DFT results

orthorhombic Y2TeO6 (No. 19) was studied in r2SCAN, where its cell volume equals 474.8 Å³ and its number of atoms in the cell equals 36.